First-principles data

At the r²SCAN+D3(BJ) level, hexagonal Cd2HgS3 [P6_3mc, No. 186] shows a calculated widest DOS gap near the Fermi level E_F of 0.861 eV and a calculated energy separation between the highest filled and lowest empty states of 0.861 eV.